First-principles data

## V2O5 (#63)
r2SCAN+rVV10 and r2SCAN results
electron Fröhlich coupling constant: 3.57
polaronic binding energy of a conduction electron: 315 meV
effective mass of the electron polaron: 9.9 m₀
average energy of the polar longitudinal-optic modes: 86 meV

## Ag2Sc2C (#166)
r2SCAN results
principal EFG component V_zz at the C site: 0.95 ×10²¹ V/m²
C-site field-gradient asymmetry parameter: 0.00

## Co4B3 (#15), neutral missing cobalt atom (v_Co) (site 1 of 2), 42-atom cell, B-rich
r2SCAN+rVV10 results
remark: doubtful: it includes the strain energy of another functional's geometry
ΔE_f: 1.2 eV

## KRb3Cs2Cl6 (#12)
r2SCAN+rVV10 results
magnitude of the K quadrupole coupling constant: 0.639 MHz
highest zero-field quadrupole resonance frequency of the K nuclei: 0.331 MHz

## AlAu3 (#71)
r2SCAN results
principal EFG component V_zz at the Al site: 0.93 ×10²¹ V/m²
Al-site field-gradient asymmetry parameter: 0.82
magnitude of the Al quadrupole coupling constant: 3.29 MHz
highest zero-field quadrupole resonance frequency of the Al nuclei: 0.894 MHz

## ZnSe2O5 (#60), holes in the valence band
r2SCAN with spin–orbit coupling results
peak τ-scaled power factor σS²/τ at room temperature: 6.9 ×10¹⁰ W/(m K² s)
peak τ-scaled power factor σS²/τ at 600 K: 15 ×10¹⁰ W/(m K² s)
peak τ-scaled power factor σS²/τ at 900 K: 20 ×10¹⁰ W/(m K² s)

## MgSrF4 (#36), substitutional sulfur on the fluorine site (S_F), site 4a at 0 0.08 0.57
r2SCAN with HSE06 band edges results
remark: further charges may be stable
FWHM at room temperature of the luminescence from electron capture by a centre of charge 0: 0.77 eV

## Pd2BaGeAs (#139)
r2SCAN results
As-site field-gradient asymmetry parameter: 0.00
magnitude of the As quadrupole coupling constant: 86.5 MHz
highest zero-field quadrupole resonance frequency of the As nuclei: 43.3 MHz